{"compound": "primitive tetragonal YRh₄B₄", "method": "r2SCAN", "total magnetic moment [μB/formula unit]": 0.00}
{"compound": "Ba₈Pt₇HfTe₈O₄₈", "space_group": "P312", "method": "r²SCANh", "total spin moment [μB per formula unit]": 0.00}
{"compound": "V₂TeSe₃", "space_group": "P3̄m1", "method": "rVV10", "remark": "another spin order may be lower", "magnetic moment [μB per formula unit]": 1.48}
{"compound": "Sn₉As₆OS₂", "space_group": "Cm", "method": "r2SCAN", "total magnetization [μB per formula unit]": 0.00}